Simulation summary

When InGaO3 (#155) is calculated with DFT-LDA, the cell volume (hexagonal axes, Z = 6) is 330.6 Å³ and the volume per atom is 11.02 Å³.
We ran GGA-PBEsol on Zn3CdTe4 (#215) and found that its cell volume is 235.6 Å³, its number of formula units Z is 1 and its volume per atom is 29.44 Å³.